Computed values

r2SCAN+rVV10 predicts that Ag2MgGeSe4 (I-4) has a constant-volume heat capacity at 50 K of 81.6 J/(mol K), a constant-volume heat capacity at 100 K of 136.8 J/(mol K), a constant-volume heat capacity at 200 K of 177.6 J/(mol K), a constant-volume heat capacity at 298 K of 188.8 J/(mol K), a constant-volume heat capacity at 600 K of 196.8 J/(mol K) and a constant-volume heat capacity at 1000 K of 198.4 J/(mol K).
DFT-r2SCAN gives CaY3Ni8 (R3m) a hull distance of 18 meV per atom, an energy of cohesion of 4.61 eV atom⁻¹, a Fermi-level density of states of 0.65 per eV per atom, an unrenormalized Sommerfeld coefficient γ0 of 18.5 mJ/(mol K²) and a density of 7.15 g/cm^3.
DFT-r2SCAN gives SrYAgSe2S (Cmcm) a phonon contribution to the entropy (T = 50 K) of 33.6 J/(mol K), a phonon contribution to the entropy (T = 100 K) of 93.0 J/(mol K), a phonon contribution to the entropy (T = 200 K) of 179.4 J/(mol K), a phonon contribution to the entropy (T = 298 K) of 235.8 J/(mol K), a phonon contribution to the entropy (T = 600 K) of 337.8 J/(mol K) and a phonon contribution to the entropy (T = 1000 K) of 414.0 J/(mol K).
PET-OMAD-S (machine-learned potential) gives In₂AsSb (P3m1) a lowest zone-center optical phonon frequency (negative if imaginary) of 35.07 cm^-1, a mean coefficient of linear thermal expansion at T = 300 K of 4.331 ppm/K, an in-plane (⊥ c) coefficient of linear thermal expansion at 300 K of 9.588 ppm/K, a linear thermal expansion coefficient parallel to the c axis at 300 K of -6.181 ppm/K, a Gruneisen gamma at 300 K of 0.464 and an isobaric heat capacity Cp at T = 300 K of 96.32 J/(mol K).
PBEsol+DMFT predicts that IrCo₅ (P6̄2m) has a Sommerfeld parameter γ of 69.18 mJ/(mol K²).
r2SCAN+rVV10, harmonic, at constant volume predicts that Y₅AuTe₄ (I4/m) (element: Au) has a r²SCAN-calculated harmonic lattice heat capacity Cv at 298 K of 242 J/(mol K).
DFT-r2SCAN gives Y8CAs3S3 (R-3m) a hull distance of 64 meV per atom, an energy of cohesion of 5.59 eV atom⁻¹, a Fermi-level density of states of 0.39 per eV per atom, an unrenormalized Sommerfeld coefficient γ0 of 14.0 mJ/(mol K²) and a density of 4.90 g/cm^3.
PBEsol+DMFT predicts that Rh3Ir (I4/mmm) has a Sommerfeld parameter γ of 12.396 mJ/(mol K²).
DFT-PBEsol gives zinc-blende GaSb (F-43m) (at 2 GPa) a mean coefficient of linear thermal expansion at T = 300 K of 4.554 ppm/K, a Gruneisen gamma at 300 K of 0.589, an isobaric heat capacity Cp at T = 300 K of 47.48 J/(mol K) and an entropy at 298.15 K of 76.32 J/(mol K). As measured, GaSb (F-43m) at ambient pressure has a Grüneisen parameter of 0.75 (high-temperature value, thermal expansion), a heat capacity of 11.6 cal/(mol K) (298 K, calorimetry) and a standard entropy of 18.18 cal/(mol K) (298.15 K). As measured, GaSb (zincblende, F-43m) at ambient pressure has a linear thermal expansion coefficient of 6.9 10⁻⁶/K (300 K).
r2SCAN+U gives Cs₂NaCoF₆ (C2/m) a constant-volume heat capacity at 50 K of 71 J/(mol K), a constant-volume heat capacity at 100 K of 137 J/(mol K), a constant-volume heat capacity at 200 K of 201 J/(mol K), a constant-volume heat capacity at 298 K of 224 J/(mol K), a constant-volume heat capacity at 600 K of 242 J/(mol K) and a constant-volume heat capacity at 1000 K of 247 J/(mol K).
DFT-r2SCAN gives La₂PuS₃ (P3̄m1) a hull distance of 9 meV per atom, an energy of cohesion of 5.67 eV atom⁻¹, a Fermi-level density of states of 0.58 per eV per atom, an unrenormalized Sommerfeld coefficient γ0 of 8.22 mJ/(mol K²), a density of 6.95 g/cm^3 and an energy of formation including the spin-orbit interaction of -2.320 eV atom⁻¹.
PBEsol+DMFT gives Co3Pt3Cu (Cm) a Sommerfeld parameter γ of 127.19 mJ/(mol K²).
DFT-r2SCAN gives Hf₂GeSb (R3m) a hull distance of 87 meV per atom, an energy of cohesion of 5.40 eV atom⁻¹, a Fermi-level density of states of 0.50 per eV per atom, an unrenormalized Sommerfeld coefficient γ0 of 4.68 mJ/(mol K²), a density of 10.37 g/cm^3 and an energy of formation including the spin-orbit interaction of -0.617 eV atom⁻¹.
DFT-r2SCAN predicts that PtAu₈ (I4/mmm) has a hull distance of 5 meV per atom, an energy of cohesion of 3.67 eV atom⁻¹, a Fermi-level density of states of 0.26 per eV per atom, an unrenormalized Sommerfeld coefficient γ0 of 5.58 mJ/(mol K²), a density of 18.96 g/cm^3 and an energy of formation including the spin-orbit interaction of 0.004 eV atom⁻¹.
DFT-r2SCAN gives ScCo₄Si₂ (P4₂/mnm) a hull distance of 61 meV per atom, an energy of cohesion of 5.06 eV atom⁻¹, a Fermi-level density of states of 0.66 per eV per atom, an unrenormalized Sommerfeld coefficient γ0 of 10.92 mJ/(mol K²) and a density of 6.35 g/cm^3.
PBEsol+DMFT predicts that TaNbC (P31m) has a Sommerfeld parameter γ of 2.301 mJ/(mol K²).